Computed values

crystal & symmetry & method & result & measured \\
\hline
MgV$_{4}$O$_{4}$(PO$_{4}$)$_{4}$ & No. 2 & r2SCAN+U shifted to the HSE06 gap & refractive index at 589 nm (at 41° from c) 1.08; refractive index at 589 nm (at 55° from c) 2.13; refractive index at 589 nm (at 38° from a) 2.38 & - \\
C$_{8}$H$_{20}$ClCrNO$_{3}$ & No. 5 & r2SCAN+rVV10 shifted to the HSE06 gap & refractive index at 589 nm (nearly perpendicular to the bc plane) 1.69; refractive index at 589 nm (at 3° from c) 1.75; refractive index at 589 nm (along b) 1.75 & - \\
LT-zirconium(IV) molybdate & - & r2SCAN shifted to the HSE06 gap & refractive index at 589 nm (along a) 1.96; refractive index at 589 nm (along b) 1.98; refractive index at 589 nm (along c) 1.98 & - \\
ZrTi$_{2}$Ni$_{4}$Sb$_{4}$ & No. 121 & r2SCAN shifted to the HSE06 gap & refractive index at 589 nm (across c) 4.97; refractive index at 589 nm (along c) 4.73 & - \\
diarsenic pentasulfide (As$_{2}$S$_{5}$) & No. 15 & r2SCAN+rVV10 shifted to the HSE06 gap & refractive index at 589 nm (along b) 2.59; refractive index at 589 nm (nearly perpendicular to the bc plane) 2.72; refractive index at 589 nm (at 3° from c) 3.66 & As2S5 (amorphous): refractive index 2.2 (at 633 nm) \\
Tl4As2O7 & P-3m1 & r2SCAN shifted to the HSE06 gap & refractive index at 589 nm (across c) 2.21; refractive index at 589 nm (along c) 2.20 & - \\
C$_{22}$H$_{20}$N$_{6}$NiS$_{4}$ & No. 2 & r2SCAN+rVV10 shifted to the HSE06 gap & refractive index at 589 nm (at 35° from c) 1.75; refractive index at 589 nm (at 35° from b) 2.28; refractive index at 589 nm (at 57° from c) 2.43 & - \\
K2MgHf2Se6 & C2/m & r2SCAN+rVV10 shifted to the HSE06 gap & refractive index at 589 nm (perpendicular to the ab plane) 2.45; refractive index at 589 nm (along a) 2.86; refractive index at 589 nm (along b) 2.88 & - \\
SnV2WO8 & Cmmm & r2SCAN+U shifted to the HSE06 gap & refractive index at 589 nm (along a) 3.06; refractive index at 589 nm (along b) 2.41; refractive index at 589 nm (along c) 2.75 & - \\
Cs$_{2}$NpSnTe$_{4}$ & No. 10 & r2SCAN+rVV10 shifted to the HSE06 gap & refractive index at 589 nm (nearly perpendicular to the ab plane) 2.90; refractive index at 589 nm (at 3° from a) 3.42; refractive index at 589 nm (along b) 3.54 & - \\
Ra$_{2}$NBr & No. 166 & r2SCAN+rVV10 shifted to the HSE06 gap & refractive index at 589 nm (across c) 2.44; refractive index at 589 nm (along c) 2.42 & - \\
CuInSb2Se5 & Cmc21 & r2SCAN+rVV10 shifted to the HSE06 gap & refractive index at 589 nm (along a) 5.94; refractive index at 589 nm (along b) 4.58; refractive index at 589 nm (along c) 4.47 & - \\
CaMg14CoO16 & P4/mmm & r2SCAN+U shifted to the HSE06 gap & refractive index at 589 nm (across c) 1.74; refractive index at 589 nm (along c) 1.76 & - \\
K$_{2}$GeTeO$_{6}$ & No. 146 & r2SCAN shifted to the HSE06 gap & refractive index at 589 nm (across c) 1.78; refractive index at 589 nm (along c) 1.74 & - \\
La$_{2}$PrNdO$_{4}$Se$_{3}$ & No. 38 & r2SCAN shifted to the HSE06 gap & refractive index at 589 nm (along a) 4.30; refractive index at 589 nm (along b) 2.40; refractive index at 589 nm (along c) 2.31 & - \\
Ba2AgScO4 & P4/mmm & r2SCAN shifted to the HSE06 gap & refractive index at 589 nm (across c) 2.12; refractive index at 589 nm (along c) 2.20 & - \\
Rb$_{2}$NiFeS$_{4}$ & No. 70 & r2SCAN+rVV10 shifted to the HSE06 gap & refractive index at 589 nm (along a) 2.43; refractive index at 589 nm (along b) 2.26; refractive index at 589 nm (along c) 2.52 & - \\
Na$_{2}$Al$_{2}$SnO$_{6}$ & No. 162 & r2SCAN shifted to the HSE06 gap & refractive index at 589 nm (across c) 1.72; refractive index at 589 nm (along c) 1.65 & - \\
CoMnP4O12 & C2/c & r2SCAN+U shifted to the HSE06 gap & refractive index at 589 nm (at 40° from a) 1.62; refractive index at 589 nm (along b) 1.63; refractive index at 589 nm (at 11° from c) 1.64 & - \\
Ba$_{2}$TeSe$_{2}$ & No. 139 & r2SCAN+rVV10 shifted to the HSE06 gap & refractive index at 589 nm (across c) 2.46; refractive index at 589 nm (along c) 3.80 & - \\
C8H12Br4CuN6 & P21/c & r2SCAN+rVV10 shifted to the HSE06 gap & refractive index at 589 nm (along b) 1.94; refractive index at 589 nm (at 49° from a) 1.98; refractive index at 589 nm (at 38° from c) 2.19 & - \\
Ba$_{2}$SrTe$_{3}$ & No. 71 & r2SCAN shifted to the HSE06 gap+SOC & refractive index at 589 nm (along a) 2.54; refractive index at 589 nm (along b) 2.54; refractive index at 589 nm (along c) 2.55 & - \\
ordered Zr$_{0.75}$Ti$_{0.25}$S$_{2}$ & No. 166 & r2SCAN+rVV10 shifted to the HSE06 gap & refractive index at 589 nm (across c) 4.16; refractive index at 589 nm (along c) 3.11 & - \\
Rb$_{3}$NaU$_{3}$S$_{8}$ & No. 166 & r2SCAN+rVV10 shifted to the HSE06 gap & refractive index at 589 nm (across c) 2.73; refractive index at 589 nm (along c) 2.03 & - \\